compound	space group	method	remark	result
orthorhombic BiTaO$_{4}$	Cmc2$_{1}$	PBEsol	-	unit-cell volume 330.7 Å³; number of atoms in the cell 24
TiW	P21/m	MACE-MPA-0 (machine-learned potential)	-	unit cell volume 64.74 Å³; number of atoms in the cell 4
Ni2InSeS2	Cc	r²SCAN	-	unit cell volume 485.8 Å³; number of formula units Z 4
tetragonal V$_{4}$Mo$_{3}$Fe	P4/mmm	PBEsol	-	volume of the conventional unit cell (8 atoms) 108.0 Å³
tetragonal NbAs	I4$_{1}$md	WC	-	volume of the unit cell (Z = 4) 137.8 Å³
cubic Zn$_{2}$Co$_{3}$ReAsS$_{7}$	P$\bar{4}$3m	r²SCAN	-	volume of the unit cell 912.2 Å³; number of atoms in the cell 56; volume per atom 16.29 Å³
cubic In$_{3}$Pb	Pm$\bar{3}$m	r²SCAN	-	unit cell volume (Z = 1) 111.9 Å³
hexagonal U$_{2}$Al	P6/mmm	r²SCAN	-	volume of the conventional unit cell (Z = 1) 54.99 Å³
orthorhombic Na$_{2}$PdSb$_{2}$	Cmcm	r2SCAN+rVV10	-	unit cell volume 522.8 Å³; number of atoms in the cell 20
tetragonal BaNi$_{2}$Ti$_{2}$O$_{7}$	I4/mmm	PBEsol	not the ground state	cell volume V (24 atoms) 260.9 Å³; volume per atom 10.87 Å³
rhombohedral FeCo$_{3}$Ni$_{3}$	R3m	MACE-MPA-0 (machine-learned potential)	-	unit cell volume (hexagonal axes) 233.3 Å³; number of formula units Z 3; volume per atom 11.11 Å³
rhombohedral AlGaSnI$_{6}$	R3	PBEsol+D3(BJ)	-	volume of the conventional unit cell (hexagonal axes, 27 atoms) 956.9 Å³
tetragonal CdZnSe$_{2}$	P$\bar{4}$m2	rev-vdW-DF2	-	conventional cell volume 105.8 Å³; number of formula units Z 1
tetragonal Y$_{2}$LuRu$_{2}$In	I4/mmm	r2SCAN+SOC	-	cell volume (24 atoms) 513.9 Å³
LaBi7Sc7SbO24	R3	r²SCAN	-	volume of the conventional unit cell (hexagonal axes) 1668 Å³; number of formula units Z 3
CsRbN3I	P4212	r2SCAN+D3(BJ)	-	unit-cell volume (Z = 2) 335.8 Å³; volume per atom 27.98 Å³
KHgBi	P-6m2	r2SCAN+rVV10	-	unit cell volume 110.4 Å³; number of atoms in the cell 3
tetragonal Y$_{6}$Cu$_{2}$ZnAg$_{3}$	I4mm	PET-OMAD-S (machine-learned potential)	-	unit-cell volume 523.5 Å³; number of atoms in the cell 24; volume per atom 21.81 Å³
LaRuSi3	I4mm	r²SCAN	-	cell volume V 181.2 Å³; number of atoms in the cell 10
orthorhombic LaNbO$_{4}$	Cmmm	MACE-MPA-0 (machine-learned potential)	-	unit cell volume 181.9 Å³; number of atoms in the cell 12
BeSnF6	Fm-3m	r2SCAN+rVV10	-	cell volume 404.8 Å³; number of formula units Z 4
monoclinic CuAl$_{2}$S$_{3}$I	Cm	PET-MAD-S 1.6 (machine-learned potential)	-	unit-cell volume (Z = 2) 312.7 Å³
KAg2FeV2O8	P-3	r2SCAN+U	-	unit cell volume 189.0 Å³; number of formula units Z 1
orthorhombic Ti$_{3}$MoSi$_{2}$Ge$_{2}$	Pmm2	SCAN+rVV10	-	conventional cell volume 121.2 Å³; number of atoms in the cell 8